First-principles data

Within r2SCANh, Cs2PoBr6 (space group Fm-3m) is found to have a cell volume of 1385 Å³, a number of formula units Z of 4 and a volume per atom of 38.48 Å³.